Calculated properties

Al5Au3Lu2 (space group Cmc2_1); r²SCAN; electrical resistivity at 300 K: 26 micro-ohm cm
Hf3TiCN3 (space group P3m1); GGA-PBEsol; electrical resistivity at 300 K: 23 micro-ohm cm